First-principles data

At the vdW-DF-cx level, TiNb4 (C2/m) (uniaxially strained by +1.6% along [100], zero transverse strain) shows a density of states within about 0.2 eV of the Fermi level of 1.461 states/eV per atom.
At the DFT (r2SCAN) level, AuSb4 (I41/a) shows a density of states within about 0.2 eV of the Fermi level of 0.503 states/eV per atom.
At the DFT (PBEsol) level, ScTiP2 (R-3m) shows a density of states within about 0.2 eV of the Fermi level of 0.498 states/eV per atom and a mean Fermi velocity of 4.476 10⁵ m/s.
According to DFT (r2SCAN), Sc4HfAg (P4/mmm) has a density of states within about 0.2 eV of the Fermi level of 1.433 states/eV per atom, a Drude plasma energy (mean over directions) of 2.850 eV, a Drude plasma energy (in the basal plane) of 3.184 eV, a Drude plasma energy (along c) of 2.023 eV, a resistivity times mean free path, ρλ (mean over directions) of 15.38 10⁻¹⁶ Ω m² and a resistivity times mean free path, ρλ (in the basal plane) of 13.18 10⁻¹⁶ Ω m².
At the rev-vdW-DF2 level, Ag7Cu (Fm-3m) shows a density of states within about 0.2 eV of the Fermi level of 0.289 states/eV per atom.
At the GAM level, Rh3Co7(010) surface (Amm2) (12.8 Å thin film) shows a density of states within about 0.2 eV of the Fermi level of 0.973 states/eV per atom, a spin polarisation near the Fermi level of -67.52 % and a largest spin moment on one atom of 2.027 μB.
At the rMS-RPBEl level, Mg3YTe4 (Cmmm) shows a density of states within about 0.2 eV of the Fermi level of 0.360 states/eV per atom.
At the DFT (r2SCAN) level, VMnFeGa (F-43m) (remark: doubtful) shows a density of states within about 0.2 eV of the Fermi level of 0.739 states/eV per atom, a mean Fermi velocity of 2.360 10⁵ m/s, a spin polarisation near the Fermi level of -25.68 %, a shear modulus (Hill average) of 38.38 GPa, a Young's modulus (Hill average) of 104.1 GPa and an elastic constant C11 of 127.3 GPa.
At the rev-vdW-DF2 level, WMoTiC3 (P-6) shows a density of states within about 0.2 eV of the Fermi level of 0.725 states/eV per atom.
According to vdW-DF3-opt1, Pb3Te4 (R-3m) has a density of states within about 0.2 eV of the Fermi level of 0.693 states/eV per atom.
At the DFT (r2SCAN) level, Nb5Ir4Rh(101) surface (P4/mmm) (8.4 Å thin film) shows a density of states within about 0.2 eV of the Fermi level of 0.786 states/eV per atom.
At the DFT (r2SCAN) level, ZrNiGe2 (P4/nmm) (remark: doubtful) shows a density of states within about 0.2 eV of the Fermi level of 0.597 states/eV per atom.